{"formula": "CdI2Cl", "sg": "C2, monoclinic", "xc": "PBEsol", "unit cell volume [Å³]": 638.3, "number of formula units Z": 4, "volume per atom [Å³]": 39.89}
{"formula": "BiCoS3", "sg": "C2/m, monoclinic", "xc": "LDA", "cell volume V (20 atoms) [Å³]": 410.1, "volume per atom [Å³]": 20.51}
{"formula": "Zr2TiMo4CrN3", "sg": "P4/mmm", "xc": "PBEsol", "unit cell volume (11 atoms) [Å³]": 140.0}
{"formula": "Li17In21O40", "sg": "P1", "xc": "r2SCAN", "unit cell volume [Å³]": 882.2, "number of formula units Z": 1}
{"formula": "InMg5", "sg": "P-62m, hexagonal", "xc": "revTPSS", "cell volume V (6 atoms) [Å³]": 134.6}
{"formula": "PtLu6Cl10", "sg": "P-1, triclinic", "xc": "r2SCAN+rVV10", "conventional cell volume (17 atoms) [Å³]": 441.5}
{"formula": "Al4GaAs5", "sg": "P2_1, monoclinic", "xc": "HSE06", "unit cell volume [Å³]": 458.8, "number of atoms in the cell": 20}
{"formula": "Au3Fe3O8", "sg": "R32, rhombohedral", "xc": "CHGNet 0.3.0 (machine-learned potential)", "unit cell volume (hexagonal axes, 42 atoms) [Å³]": 558.2}
{"formula": "Ge2SeTe", "sg": "Pmn2_1, orthorhombic", "xc": "r2SCAN+rVV10", "unit cell volume [Å³]": 209.3, "number of formula units Z": 2}
{"formula": "InCdRhIr", "sg": "F-43m, cubic", "xc": "rSCAN", "cell volume (Z = 4) [Å³]": 263.4}
{"formula": "Ca3SrO4", "sg": "Pm-3m, cubic", "xc": "r2SCAN", "cell volume [Å³]": 117.7, "number of formula units Z": 1}
{"formula": "SnPbS2", "sg": "P4mm, tetragonal", "xc": "rev-vdW-DF2", "unit-cell volume (Z = 1) [Å³]": 101.7}
{"formula": "H-phase Ti2CS", "xc": "BEEF-vdW", "cell volume V (8 atoms) [Å³]": 100.3, "volume per atom [Å³]": 12.54}
{"formula": "RbPbBiTeO6", "sg": "Pmn21", "xc": "r2SCAN", "volume of the unit cell [Å³]": 307.8, "number of atoms in the cell": 20, "volume per atom [Å³]": 15.39}
{"formula": "Ta2SnSeS4", "sg": "P2_1/c, monoclinic", "xc": "r2SCAN+rVV10", "cell volume [Å³]": 690.9, "number of atoms in the cell": 32}
{"formula": "GaInCa2N2", "sg": "P4mm, tetragonal", "xc": "LDA", "unit-cell volume [Å³]": 97.30, "number of formula units Z": 1, "volume per atom [Å³]": 16.22}
{"formula": "LaPd2O4", "sg": "I41/a", "xc": "r2SCAN", "unit cell volume (Z = 4) [Å³]": 362.9}
{"formula": "SnPbSi6C4Ge4", "sg": "Amm2", "xc": "PBEsol", "unit-cell volume [Å³]": 532.5, "number of atoms in the cell": 32}
{"formula": "SnLa6SiC2", "sg": "Fm-3m, cubic", "xc": "HSE06", "cell volume [Å³]": 1108, "number of formula units Z": 4}
{"formula": "Cd2Ag2I5Cl", "sg": "Cm, monoclinic", "xc": "r2SCAN", "volume of the unit cell [Å³]": 717.7, "number of formula units Z": 2}
{"formula": "rock-salt lanthanum monoarsenide", "xc": "LDA", "volume of the unit cell (Z = 4) [Å³]": 224.3}
{"formula": "SnSSe", "sg": "Cc, monoclinic", "xc": "optB88-vdW", "unit cell volume (12 atoms) [Å³]": 350.6}
{"formula": "D03 Mg3La", "xc": "PET-OMAD-S (machine-learned potential)", "cell volume (Z = 4) [Å³]": 416.2, "volume per atom [Å³]": 26.01}
{"formula": "Al5P3Sb2", "sg": "R3m, rhombohedral", "xc": "PET-MAD-S 1.6 (machine-learned potential)", "cell volume (hexagonal axes) [Å³]": 716.3, "number of atoms in the cell": 30}
{"formula": "Sc2YBN4", "sg": "I4/mmm, tetragonal", "xc": "PET-OMAD-S (machine-learned potential)", "volume of the conventional unit cell (16 atoms) [Å³]": 180.3, "volume per atom [Å³]": 11.27}
{"formula": "PdHf2Si2", "sg": "Immm, orthorhombic", "xc": "r2SCAN-L", "conventional cell volume (10 atoms) [Å³]": 165.2}
{"formula": "WPbBa2O6", "sg": "R-3, rhombohedral", "xc": "r2SCAN", "unit cell volume (hexagonal axes) [Å³]": 484.5, "number of atoms in the cell": 30}
{"formula": "PbCa2F6", "sg": "Pnma, orthorhombic", "xc": "r2SCAN+rVV10", "cell volume (36 atoms) [Å³]": 477.0}
{"formula": "CaGeP2", "sg": "I-42d, tetragonal", "xc": "r2SCAN+SOC", "volume of the unit cell [Å³]": 368.8, "number of formula units Z": 4}
{"formula": "HfZr2SiO8", "sg": "I-4, tetragonal", "xc": "r2SCAN", "unit cell volume [Å³]": 255.8, "number of atoms in the cell": 24}
{"formula": "KCaWNbO6", "sg": "F-43m", "xc": "PBE", "cell volume V (40 atoms) [Å³]": 509.7}
{"formula": "GaSi3", "sg": "Fm-3m, cubic", "xc": "r2SCAN", "cell volume V (16 atoms) [Å³]": 243.8}